First-principles data

| formula | space group | method | field gradient Vzz (Ba) [×10²¹ V/m²] | field gradient's asymmetry (Ba) | quadrupole coupling size (Ba) [MHz] | highest NQR line (Ba) [MHz] |
|---|---|---|---|---|---|---|
| Nb$_5$Ca$_3$Ba$_8$O$_{24}$ | I4/mmm, no. 139 | r²SCAN | 3.95 | 0.80 | 22.5 | 12.4 |